Within the learned potential PET-MAD, at its own relaxed structure and not DFT's, W₂MoN₂ (space group R3̄m, #166) is found to have a volume in a learned potential, at its own relaxed structure of 11.25 Å³ per atom, a formation energy in a learned potential, at its own relaxed structures of -0.367 eV per atom and an energy above rivals in a learned potential, at its own relaxed structures of 28 meV per atom. Within the learned potential PET-OMATPES, at its own relaxed structure and not DFT's, U₂Os₂Be (space group Immm, #71) is found to have a volume in a learned potential, at its own relaxed structure of 17.89 Å³ per atom, a formation energy in a learned potential, at its own relaxed structures of -0.187 eV per atom and an energy above rivals in a learned potential, at its own relaxed structures of 89 meV per atom. BaCaGaRuO₆ (space group I4̄, #82) was studied in the learned potential PET-MAD, at its own relaxed structure and not DFT's, where its volume in a learned potential, at its own relaxed structure equals 11.98 Å³ per atom, its formation energy in a learned potential, at its own relaxed structures equals -2.139 eV per atom and its energy above rivals in a learned potential, at its own relaxed structures equals 114 meV per atom. Within the learned potential PET-MAD, at its own relaxed structure and not DFT's, PbSiS3 (space group P-1) is found to have a volume in a learned potential, at its own relaxed structure of 26.55 Å³ per atom, a formation energy in a learned potential, at its own relaxed structures of -0.729 eV per atom and an energy above rivals in a learned potential, at its own relaxed structures of 28 meV per atom. Tm₅CuSi₂ (space group Cmcm, #63) was studied in the learned potential PET-OMat, at its own relaxed structure and not DFT's, where its volume in a learned potential, at its own relaxed structure equals 23.40 Å³ per atom, its formation energy in a learned potential, at its own relaxed structures equals -0.505 eV per atom and its energy above rivals in a learned potential, at its own relaxed structures equals 33 meV per atom. Within the learned potential PET-MAD, at its own relaxed structure and not DFT's, Ca₅Mg₂Ru₉B₂ (space group P6̄m2, #187) is found to have a volume in a learned potential, at its own relaxed structure of 16.96 Å³ per atom, a formation energy in a learned potential, at its own relaxed structures of -0.039 eV per atom and an energy above rivals in a learned potential, at its own relaxed structures of 114 meV per atom. Within the learned potential PET-MAD, at its own relaxed structure and not DFT's, BaMg₂Cd₄ (space group I4/mmm, #139) is found to have a volume in a learned potential, at its own relaxed structure of 25.05 Å³ per atom, a formation energy in a learned potential, at its own relaxed structures of -0.255 eV per atom and an energy above rivals in a learned potential, at its own relaxed structures of 6 meV per atom. RhSi₂P₂ (space group P2₁, #4) was studied in the learned potential PET-MAD, at its own relaxed structure and not DFT's, where its volume in a learned potential, at its own relaxed structure equals 16.25 Å³ per atom, its formation energy in a learned potential, at its own relaxed structures equals -0.409 eV per atom and its energy above rivals in a learned potential, at its own relaxed structures equals 122 meV per atom. Within the learned potential PET-OMATPES, at its own relaxed structure and not DFT's, Cr₂BeB₃ (space group P6₃/mmc, #194) is found to have a volume in a learned potential, at its own relaxed structure of 7.36 Å³ per atom, a formation energy in a learned potential, at its own relaxed structures of -0.208 eV per atom and an energy above rivals in a learned potential, at its own relaxed structures of 196 meV per atom. Li₅Tl₂In₇O₂ (space group P3m1, #156) was studied in the learned potential PET-MAD, at its own relaxed structure and not DFT's, where its volume in a learned potential, at its own relaxed structure equals 19.25 Å³ per atom, its formation energy in a learned potential, at its own relaxed structures equals -0.720 eV per atom and its energy above rivals in a learned potential, at its own relaxed structures equals 84 meV per atom. Within the learned potential PET-MAD, at its own relaxed structure and not DFT's, K₂Sr₃Si₈ (space group C2, #5) is found to have a volume in a learned potential, at its own relaxed structure of 29.74 Å³ per atom, a formation energy in a learned potential, at its own relaxed structures of -0.254 eV per atom and an energy above rivals in a learned potential, at its own relaxed structures of 90 meV per atom. Ba₃Sr₂Fe₃O₁₂ (space group R3m, #160) was studied in the learned potential PET-OMATPES, at its own relaxed structure and not DFT's, where its volume in a learned potential, at its own relaxed structure equals 14.04 Å³ per atom, its formation energy in a learned potential, at its own relaxed structures equals -2.342 eV per atom and its energy above rivals in a learned potential, at its own relaxed structures equals -10 meV per atom. Within the learned potential PET-MAD, at its own relaxed structure and not DFT's, Cs2Pd3Bi3 (space group P21/m) is found to have a volume in a learned potential, at its own relaxed structure of 35.21 Å³ per atom, a formation energy in a learned potential, at its own relaxed structures of -0.382 eV per atom and an energy above rivals in a learned potential, at its own relaxed structures of 49 meV per atom. NiRuIr₂ (space group I4/mmm, #139) was studied in the learned potential PET-OMATPES, at its own relaxed structure and not DFT's, where its volume in a learned potential, at its own relaxed structure equals 13.25 Å³ per atom, its formation energy in a learned potential, at its own relaxed structures equals 0.025 eV per atom and its energy above rivals in a learned potential, at its own relaxed structures equals 57 meV per atom. MnCu₄P₂ (space group P4₂/mnm, #136) was studied in the learned potential PET-OMATPES, at its own relaxed structure and not DFT's, where its volume in a learned potential, at its own relaxed structure equals 13.34 Å³ per atom, its formation energy in a learned potential, at its own relaxed structures equals -0.171 eV per atom and its energy above rivals in a learned potential, at its own relaxed structures equals 60 meV per atom. La₄C₂F₅ (space group Immm, #71) was studied in the learned potential PET-MAD, at its own relaxed structure and not DFT's, where its volume in a learned potential, at its own relaxed structure equals 18.54 Å³ per atom, its formation energy in a learned potential, at its own relaxed structures equals -2.811 eV per atom and its energy above rivals in a learned potential, at its own relaxed structures equals 81 meV per atom. KPd₅B₂ (space group P2/c, #13) was studied in the learned potential PET-MAD, at its own relaxed structure and not DFT's, where its volume in a learned potential, at its own relaxed structure equals 15.38 Å³ per atom, its formation energy in a learned potential, at its own relaxed structures equals -0.132 eV per atom and its energy above rivals in a learned potential, at its own relaxed structures equals 121 meV per atom. Within the learned potential PET-OMATPES, at its own relaxed structure and not DFT's, U6FeSi3 (space group Immm) is found to have a volume in a learned potential, at its own relaxed structure of 20.80 Å³ per atom, a formation energy in a learned potential, at its own relaxed structures of -0.042 eV per atom and an energy above rivals in a learned potential, at its own relaxed structures of 267 meV per atom. Within the learned potential PET-MAD, at its own relaxed structure and not DFT's, PbMo₂O₆ (space group P4/mmm, #123) is found to have a volume in a learned potential, at its own relaxed structure of 13.10 Å³ per atom, a formation energy in a learned potential, at its own relaxed structures of -1.937 eV per atom and an energy above rivals in a learned potential, at its own relaxed structures of 82 meV per atom. Within the learned potential PET-MAD, at its own relaxed structure and not DFT's, LiTh₃Si₅ (space group P6̄2m, #189) is found to have a volume in a learned potential, at its own relaxed structure of 19.94 Å³ per atom, a formation energy in a learned potential, at its own relaxed structures of -0.496 eV per atom and an energy above rivals in a learned potential, at its own relaxed structures of 152 meV per atom. PaUMo (space group P6₃/mmc, #194) was studied in the learned potential PET-OMATPES, at its own relaxed structure and not DFT's, where its volume in a learned potential, at its own relaxed structure equals 19.56 Å³ per atom, its formation energy in a learned potential, at its own relaxed structures equals 0.139 eV per atom and its energy above rivals in a learned potential, at its own relaxed structures equals 142 meV per atom.